Computed values

At the r2SCAN+rVV10 level, Bi3SnS6 (P21/m) (remark: elastically unstable) shows a single-crystal elastic constant C11 of 34.5 GPa, a single-crystal elastic constant C12 of 24.1 GPa, a single-crystal elastic constant C13 of 23.0 GPa, a single-crystal elastic constant C22 of 80.3 GPa, a single-crystal elastic constant C23 of 16.0 GPa and a single-crystal elastic constant C33 of 36.7 GPa.
At the r2SCAN meta-GGA level, Fe2Pd3 (Cmcm) shows a single-crystal elastic constant C11 of 193 GPa, a single-crystal elastic constant C12 of 160 GPa, a single-crystal elastic constant C13 of 135 GPa, a single-crystal elastic constant C22 of 271 GPa, a single-crystal elastic constant C23 of 108 GPa and a single-crystal elastic constant C33 of 289 GPa.
According to r2SCAN+rVV10, B2Ca2FeRu (P-4m2) has a single-crystal elastic constant C11 of 129 GPa, a single-crystal elastic constant C12 of 21.0 GPa, a single-crystal elastic constant C13 of 14.6 GPa, a single-crystal elastic constant C33 of 69.2 GPa, a single-crystal elastic constant C44 of 20.4 GPa and a single-crystal elastic constant C66 of 70.5 GPa.
According to r2SCAN meta-GGA, MgNbPd2 (P4/mmm) has a single-crystal elastic constant C11 of 261 GPa, a single-crystal elastic constant C12 of 69.0 GPa, a single-crystal elastic constant C13 of 112 GPa, a single-crystal elastic constant C33 of 195 GPa, a single-crystal elastic constant C44 of 90.4 GPa and a single-crystal elastic constant C66 of 42.8 GPa.
At the r2SCAN meta-GGA level, GdS2 (gadolinium disulfide) (P21/c) shows a single-crystal elastic constant C11 of 169 GPa, a single-crystal elastic constant C12 of 57.4 GPa, a single-crystal elastic constant C13 of 44.7 GPa, a single-crystal elastic constant C22 of 135 GPa, a single-crystal elastic constant C23 of 51.7 GPa and a single-crystal elastic constant C33 of 138 GPa.
According to r2SCAN meta-GGA, Ca3MgPt3 (Cmcm) has a single-crystal elastic constant C44 of 35.8 GPa, a single-crystal elastic constant C55 of 26.5 GPa and a single-crystal elastic constant C66 of 37.5 GPa.
At the r2SCAN meta-GGA level, Ni3RhSi2 (Pmc21) shows a single-crystal elastic constant C44 of 62.5 GPa, a single-crystal elastic constant C55 of 130 GPa and a single-crystal elastic constant C66 of 86.8 GPa.
At the r2SCAN meta-GGA level, Ag7ZnAl4 (C2/m) shows a single-crystal elastic constant C46 of -13.3 GPa.
According to r2SCAN meta-GGA, BaZn2GaSi (I4mm) has a single-crystal elastic constant C11 of 106 GPa, a single-crystal elastic constant C12 of 32.7 GPa, a single-crystal elastic constant C13 of 42.6 GPa, a single-crystal elastic constant C33 of 95.3 GPa, a single-crystal elastic constant C44 of 58.7 GPa and a single-crystal elastic constant C66 of 40.3 GPa.
At the r2SCAN+rVV10 level, As2SbY3 (P-3m1) shows a single-crystal elastic constant C11 of 138 GPa, a single-crystal elastic constant C12 of 37.8 GPa, a single-crystal elastic constant C13 of 53.1 GPa, a single-crystal elastic constant C33 of 129 GPa, a single-crystal elastic constant C44 of 66.7 GPa and a single-crystal elastic constant C14 of 19.4 GPa.
At the r2SCAN meta-GGA level, Ag8Mg3 (C2/m) shows a single-crystal elastic constant C11 of 129 GPa, a single-crystal elastic constant C12 of 77.3 GPa, a single-crystal elastic constant C13 of 56.6 GPa, a single-crystal elastic constant C22 of 104 GPa, a single-crystal elastic constant C23 of 78.1 GPa and a single-crystal elastic constant C33 of 125 GPa.
At the r2SCAN meta-GGA level, Cu3Se2 (R32) shows a single-crystal elastic constant C11 of 115 GPa, a single-crystal elastic constant C12 of 59.9 GPa, a single-crystal elastic constant C13 of 63.3 GPa, a single-crystal elastic constant C33 of 79.5 GPa and a single-crystal elastic constant C14 of -4.2 GPa.
At the r2SCAN meta-GGA level, Ga4O9Sb2 (Pbam) shows a single-crystal elastic constant C44 of 72.6 GPa, a single-crystal elastic constant C55 of 54.1 GPa and a single-crystal elastic constant C66 of 75.4 GPa.
At the r2SCAN+rVV10 level, La8As5P (I-4) shows a single-crystal elastic constant C16 of -0.1 GPa.
At the r2SCAN+U level, FeGe2LiO6 (C2/c) shows a single-crystal elastic constant C46 of 25.8 GPa.
According to r2SCAN meta-GGA, AlNbY (P4/nmm) (remark: elastically unstable) has a single-crystal elastic constant C11 of 95.1 GPa, a single-crystal elastic constant C12 of 101 GPa, a single-crystal elastic constant C13 of 49.0 GPa, a single-crystal elastic constant C33 of 134 GPa, a single-crystal elastic constant C44 of 46.4 GPa and a single-crystal elastic constant C66 of 77.0 GPa.
At the r2SCAN meta-GGA level, ZrRhPdIn (F-43m) shows a single-crystal elastic constant C11 of 186 GPa, a single-crystal elastic constant C12 of 156 GPa and a single-crystal elastic constant C44 of 66.3 GPa.
At the r2SCAN meta-GGA level, MgMn2B6 (Immm) shows a single-crystal elastic constant C11 of 398 GPa, a single-crystal elastic constant C12 of 56.4 GPa, a single-crystal elastic constant C13 of 80.9 GPa, a single-crystal elastic constant C22 of 244 GPa, a single-crystal elastic constant C23 of 205 GPa and a single-crystal elastic constant C33 of 359 GPa.
At the r2SCAN meta-GGA level, F6HoNaRb2 (Fm-3m) shows a single-crystal elastic constant C11 of 83.5 GPa, a single-crystal elastic constant C12 of 20.8 GPa and a single-crystal elastic constant C44 of 19.3 GPa.
According to r2SCAN meta-GGA, Cr4Cu3S8 (R3m) has a single-crystal elastic constant C11 of 143 GPa, a single-crystal elastic constant C12 of 51.6 GPa, a single-crystal elastic constant C13 of 58.3 GPa, a single-crystal elastic constant C33 of 154 GPa, a single-crystal elastic constant C44 of 29.7 GPa and a single-crystal elastic constant C14 of 3.1 GPa.
At the r2SCAN meta-GGA level, ZrPd2Pt (Cmcm) shows a single-crystal elastic constant C11 of 341 GPa, a single-crystal elastic constant C12 of 139 GPa, a single-crystal elastic constant C13 of 134 GPa, a single-crystal elastic constant C22 of 323 GPa, a single-crystal elastic constant C23 of 134 GPa and a single-crystal elastic constant C33 of 336 GPa.
At the r2SCAN meta-GGA level, MgRu2Y2 (Immm) shows a single-crystal elastic constant C44 of 28.2 GPa, a single-crystal elastic constant C55 of 49.4 GPa and a single-crystal elastic constant C66 of 29.0 GPa.
According to r2SCAN+U, CoCuF6Ga (P-31c) (remark: elastically unstable) has a single-crystal elastic constant C11 of 119 GPa, a single-crystal elastic constant C12 of 78.5 GPa, a single-crystal elastic constant C13 of 49.5 GPa, a single-crystal elastic constant C33 of 68.9 GPa, a single-crystal elastic constant C44 of -1.7 GPa and a single-crystal elastic constant C15 of 0.0 GPa.
According to r2SCAN+rVV10, BaMnSe3 (C2/c) has a single-crystal elastic constant C44 of 0.7 GPa, a single-crystal elastic constant C55 of 10.3 GPa, a single-crystal elastic constant C66 of 22.7 GPa, a single-crystal elastic constant C15 of -0.1 GPa, a single-crystal elastic constant C25 of -0.2 GPa and a single-crystal elastic constant C35 of 10.5 GPa.
According to r2SCAN+U+rVV10, Na2Ni(C5O5)2·6H2O (P-1) has a single-crystal elastic constant C11 of 24.2 GPa, a single-crystal elastic constant C12 of 18.0 GPa, a single-crystal elastic constant C13 of 16.7 GPa, a single-crystal elastic constant C22 of 88.9 GPa, a single-crystal elastic constant C23 of 31.6 GPa and a single-crystal elastic constant C33 of 55.6 GPa.
At the r2SCAN meta-GGA level, AlF6LiYb (P-31c) shows a single-crystal elastic constant C11 of 120 GPa, a single-crystal elastic constant C12 of 46.0 GPa, a single-crystal elastic constant C13 of 56.2 GPa, a single-crystal elastic constant C33 of 110 GPa, a single-crystal elastic constant C44 of 54.8 GPa and a single-crystal elastic constant C15 of 22.1 GPa.
According to r2SCAN meta-GGA, IrO4Ti (Pc) has a single-crystal elastic constant C11 of 364 GPa, a single-crystal elastic constant C12 of 232 GPa, a single-crystal elastic constant C13 of 173 GPa, a single-crystal elastic constant C22 of 315 GPa, a single-crystal elastic constant C23 of 221 GPa and a single-crystal elastic constant C33 of 378 GPa.
According to r2SCAN meta-GGA, Mg(HSO4)2 (magnesium hydrogen sulfate) (P21/c) has a single-crystal elastic constant C44 of 27.2 GPa, a single-crystal elastic constant C55 of 20.0 GPa, a single-crystal elastic constant C66 of 34.6 GPa, a single-crystal elastic constant C15 of 4.8 GPa, a single-crystal elastic constant C25 of 4.7 GPa and a single-crystal elastic constant C35 of -3.1 GPa.
According to r2SCAN meta-GGA, CuGeY (P63/mmc) has a single-crystal elastic constant C11 of 210 GPa, a single-crystal elastic constant C12 of 59.8 GPa, a single-crystal elastic constant C13 of 61.8 GPa, a single-crystal elastic constant C33 of 114 GPa and a single-crystal elastic constant C44 of 58.6 GPa.
At the r2SCAN meta-GGA level, Hf5In4Rh2 (Pbam) shows a single-crystal elastic constant C11 of 209 GPa, a single-crystal elastic constant C12 of 78.9 GPa, a single-crystal elastic constant C13 of 94.9 GPa, a single-crystal elastic constant C22 of 215 GPa, a single-crystal elastic constant C23 of 89.1 GPa and a single-crystal elastic constant C33 of 180 GPa.
According to r2SCAN meta-GGA, Ba2In2Rh (C2/m) has a single-crystal elastic constant C44 of 17.3 GPa, a single-crystal elastic constant C55 of 17.2 GPa, a single-crystal elastic constant C66 of 10.5 GPa, a single-crystal elastic constant C15 of 1.0 GPa, a single-crystal elastic constant C25 of 6.2 GPa and a single-crystal elastic constant C35 of 0.9 GPa.
At the r2SCAN meta-GGA level, Y2RuO6 (P21/c) shows a single-crystal elastic constant C46 of 2.8 GPa.